First-principles data

Formula; Symmetry; System; Method; Remark; Formation energy with the Fermi level at midgap [eV]
Li₃SmSb₂; P-3m1, no. 164; native Li interstitial, in the growth that favours it most; r2SCAN with HSE06 band edges; -; 0.58
HfS2; R-3m; Hf vacancy, in the growth that favours it most; r2SCAN+rVV10 with HSE06 band edges; further charges may be stable; 3.27
Fr₃Lu(PO₄)₂; P-3m1, no. 164; Sm-for-Lu substitution, in the growth that favours it most; r2SCAN with HSE06 band edges; Its formation energy is below zero at every Fermi level, so either the crystal takes up this defect in bulk, or a competing phase that would limit it isn't listed; -0.16
PdP₂; C2/c, no. 15; Ge-for-P substitution, in the growth that favours it most; r2SCAN with HSE06 band edges; -; 0.75